First-principles data

## tetragonal Gd2Mg7Ru in P4/mmm
DFT-r2SCAN results
density: 4.19 g/cm³
energy above competing phases: 23 meV/atom
cohesive energy: 2.73 eV/atom
states at Fermi level: 0.32 per eV per atom